In4AlN3Sb2 (Cm) by HSE -> unit cell volume 409.0 Å³, number of atoms in the cell 20, volume per atom 20.45 Å³
Ag6MnF12 (R-3) by r²SCAN -> unit cell volume (hexagonal axes, Z = 3) 828.2 Å³, volume per atom 14.53 Å³
Al5C3N (P63/mmc) by r²SCAN -> unit cell volume (18 atoms) 199.1 Å³, volume per atom 11.06 Å³
Ba2SrCaSe4 (P2/m) by HSE -> unit cell volume 259.1 Å³, number of formula units Z 1
NaTl5Pb5 (Cm) by r²SCAN -> unit cell volume (22 atoms) 663.5 Å³
RaSrTi2O6 (Cmc2_1) by r²SCAN -> unit cell volume (Z = 4) 542.4 Å³
Ag4OS (P-43m) by PBEsol+D3(BJ) -> unit cell volume (Z = 1) 121.9 Å³
In6PAs4Sb (Pm) by PET-OMAD-S+D3(BJ) (machine-learned potential) -> unit cell volume 333.8 Å³, number of formula units Z 1
TaFeIrZn (F-43m) by r²SCAN -> unit cell volume 228.0 Å³, number of atoms in the cell 16
NbRuSi (F-43m) by MACE-MPA-0 (machine-learned potential) -> unit cell volume (Z = 4) 212.8 Å³, volume per atom 17.74 Å³
Hg2SnGeP4 (I-4) by MACE-MPA-0 (machine-learned potential) -> unit cell volume 390.7 Å³, number of atoms in the cell 16
Tl3ZnCl5 (Fm-3m) by r²SCAN+rVV10 -> unit cell volume 2391 Å³, number of formula units Z 8, volume per atom 33.21 Å³
Cd2HgS2Te (P3m1) by Stillinger-Weber (force field) -> unit cell volume (Z = 1) 165.7 Å³, volume per atom 27.61 Å³
Hg4SSe2Te (I-42m) by Stillinger-Weber (force field) -> unit cell volume (16 atoms) 457.9 Å³
ZnGa4 (P4/mmm) by r²SCAN -> unit cell volume 92.55 Å³, number of formula units Z 1
Sc3PdAu2In3 (P-62m) by r²SCAN -> unit cell volume 179.0 Å³, number of atoms in the cell 9
BaCu2InS4 (I222) by GGA-PBEsol -> unit cell volume 342.9 Å³, number of formula units Z 2
Ca2BrF2 (P4mm) by optB86b-vdW -> unit cell volume (Z = 2) 204.0 Å³
Sc2FeAl4Sn2 (I4/mmm) by LDA -> unit cell volume (Z = 2) 325.8 Å³, volume per atom 18.10 Å³
NiCu5 (Cmmm) by MACE-MPA-0 (machine-learned potential) -> unit cell volume (12 atoms) 141.8 Å³
LiMn6Ge4Si2 (P6/mmm) by r²SCAN -> unit cell volume 179.8 Å³, number of formula units Z 1
Ba6Mg6In4GaGe (P-62m) by PET-MAD-S 1.6 (machine-learned potential) -> unit cell volume (18 atoms) 585.5 Å³
B2 MgY by LDA -> unit cell volume (2 atoms) 50.79 Å³
Ru4Ni3PdP4 (P-43m) by GGA-PBEsol -> unit cell volume 156.0 Å³, number of atoms in the cell 12, volume per atom 13.00 Å³